First-principles data

Calculations on FeMnCsO$_6$ in P312, no. 149 with MS0 (remark: doubtful: it includes the strain energy of another functional's geometry) yield a ΔE vs. P-31m order of 6.011 meV atom⁻¹.